Calculated properties

InYTe₃ in Ama2, orthorhombic / r2SCAN+rVV10 / volume of the unit cell 754.2 Å³ / number of atoms in the cell 20 / volume per atom 37.71 Å³
Hg₄CdS₃Te₂ in Cm, monoclinic / HSE / volume of the unit cell 587.1 Å³ / number of atoms in the cell 20 / volume per atom 29.35 Å³
MgCaSrAsP in Cmc2₁, orthorhombic / r2SCAN+rVV10 / volume of the unit cell (Z = 4) 505.8 Å³ / volume per atom 25.29 Å³
FePt3 in P63/mmc / GGA-PBEsol / volume of the unit cell 114.9 Å³ / number of formula units Z 2
TaNb7N4 in P3m1 / r2SCAN+SOC / volume of the unit cell 163.8 Å³ / number of formula units Z 1 / volume per atom 13.65 Å³
Th2SbTe4 in P42/nmc / r2SCAN+rVV10 / volume of the unit cell (14 atoms) 427.6 Å³
AlIn₇As₈ in Pmm2, orthorhombic / GGA-PBE / volume of the unit cell 467.7 Å³ / number of formula units Z 1
Pr4O4Se3 in Amm2 / r²SCAN / volume of the unit cell 452.8 Å³ / number of atoms in the cell 22 / volume per atom 20.58 Å³
AuCuMgGd in F4̄3m, cubic / GGA-PBE / volume of the unit cell 324.2 Å³ / number of atoms in the cell 16 / volume per atom 20.26 Å³
AuAgTa₁₀ in C2/m, monoclinic / HSE / volume of the unit cell 429.0 Å³ / number of formula units Z 2
NiZr₂Si₂ in Immm, orthorhombic / MACE-MPA-0 (machine-learned potential) / volume of the unit cell (Z = 2) 160.5 Å³
cubic perovskite RbMgF3 in Pm-3m / r²SCAN / volume of the unit cell 66.60 Å³ / number of atoms in the cell 5
W₄S₅Se₃ in Cm, monoclinic / MACE-MPA-0+D3(BJ) (machine-learned potential) / volume of the unit cell 453.8 Å³ / number of formula units Z 2
Ba6ThO8 in Fm-3m / r²SCAN / volume of the unit cell (Z = 4) 1328 Å³
SiGe in P3m1, trigonal / GFN1-xTB (tight binding) / volume of the unit cell 138.3 Å³ / number of formula units Z 3 / volume per atom 23.04 Å³
InAlS3 in P63/mmc / SevenNet-l3i5 (machine-learned potential) / volume of the unit cell 212.2 Å³ / number of formula units Z 2
Ga₄Zn₂Mg₃ in C2/m, monoclinic / r²SCAN / volume of the unit cell (18 atoms) 322.4 Å³
Hg4SSe2Te in P3m1 / GGA-PBEsol / volume of the unit cell 234.5 Å³ / number of atoms in the cell 8
Ba₂OTe in P4/nmm, tetragonal / HSE / volume of the unit cell (8 atoms) 257.0 Å³
calcium trisulfide (CaS₃) in Aea2, orthorhombic / GGA-PBEsol / volume of the unit cell 340.4 Å³ / number of atoms in the cell 16
NiSi in Pmmn / r²SCAN / volume of the unit cell (4 atoms) 45.26 Å³ / volume per atom 11.32 Å³
cubic antiperovskite PbCa₃O / MACE-MPA-0 (machine-learned potential) / volume of the unit cell (5 atoms) 118.1 Å³ / volume per atom 23.62 Å³
MgZnO2 in Pm / rigid-ion Morse (force field) / volume of the unit cell (16 atoms) 189.6 Å³
TaMgN₂ in I4₁/amd, tetragonal / r²SCAN / volume of the unit cell (16 atoms) 162.6 Å³
ScGe2SbSe5 in P3m1 / rev-vdW-DF2 / volume of the unit cell (Z = 1) 217.1 Å³
CdZn₂S₃ in Cmc2₁, orthorhombic / r²SCAN / volume of the unit cell 511.9 Å³ / number of formula units Z 4
Cs2K2GaI5 in C2 / GGA-PBEsol / volume of the unit cell (Z = 2) 933.9 Å³ / volume per atom 46.70 Å³
Ac7CoN2 in P-3m1 / r²SCAN / volume of the unit cell 656.0 Å³ / number of formula units Z 2
Ni₄CaP₂ in P4₂/mnm, tetragonal / r²SCAN / volume of the unit cell (14 atoms) 178.1 Å³
SiTe2 in Ibam / PET-MAD-S 1.6+D3(BJ) (machine-learned potential) / volume of the unit cell (12 atoms) 415.0 Å³
Pd₇Ca₃As₄ in C2/m, monoclinic / r²SCAN / volume of the unit cell 505.7 Å³ / number of formula units Z 2
Co₂CaLiB₂ in Cmmm, orthorhombic / r²SCAN / volume of the unit cell (12 atoms) 143.0 Å³